Simulation summary

At the PET-OMAD-S+D3(BJ) (machine-learned potential) level, chalcopyrite AgGaS2 shows a conventional cell volume of 325.0 Å³ and a number of atoms in the cell of 16.

According to SCAN+rVV10, trigonal Ag2B in P-3m1 has a volume of the unit cell of 82.50 Å³ and a number of formula units Z of 2.

At the r2SCAN+rVV10 level, trigonal ZrSnS3Te in P3m1 shows a cell volume V of 151.8 Å³ and a number of atoms in the cell of 6.

According to MACE-MPA-0 (machine-learned potential), orthorhombic TaWRhNi5 in Amm2 has a unit cell volume (16 atoms) of 201.7 Å³.

At the HSE06 level, tetragonal TaCo2Al5 in I4/mmm shows a unit cell volume (16 atoms) of 214.8 Å³.

At the HSE06 level, orthorhombic Ga4NAs3 in Pmm2 shows a volume of the unit cell of 156.0 Å³ and a number of atoms in the cell of 8.

According to LDA, hexagonal K2Zn3N2Te in P6/mmm has a unit cell volume (8 atoms) of 192.3 Å³.

At the r2SCAN+rVV10 level, rhombohedral GeSb2Te4 in R3m shows a cell volume V (hexagonal axes) of 662.5 Å³ and a number of formula units Z of 3.

According to MACE-MPA-0 (machine-learned potential), tetragonal AuAlO2 in I-42d has a unit cell volume (Z = 4) of 213.0 Å³.

At the r2SCAN+D3(BJ) level, HfS5 in Cmcm shows a cell volume of 522.9 Å³ and a number of atoms in the cell of 24.

According to PBEsol, MgAu2Zn5 in C2/m has a unit cell volume of 255.0 Å³ and a number of formula units Z of 2.

At the r2SCAN level, tetragonal SrGaScS4 in P4/nbm shows a unit-cell volume of 349.0 Å³ and a number of formula units Z of 2.